Calculated properties

Formula & Symmetry & Functional & Energy above the ground-state hull [meV atom⁻¹] & Crystal binding energy relative to isolated atoms [eV/atom] & Crystal density [g/cm³] & Formation energy per atom including spin-orbit coupling [eV/atom] \\
\hline
Cs$_2$Y$_2$PaSe$_6$ & C2/m & r²SCAN+rVV10 & 0.0 & 4.97 & 4.97 & -1.943 \\